| crystal | space group | theory | states at the Fermi level per eV per atom of its element (Sr 4d) | states at the Fermi level per eV per atom of its element (Ag 4d) | states at the Fermi level per eV per atom of its element (Sn 5s) | states at the Fermi level per eV per atom of its element (Sn 5p) |
|---|---|---|---|---|---|---|
| SrAgSn2 | Cmcm | r²SCAN | 0.29 | 0.058 | 0.053 | 0.35 |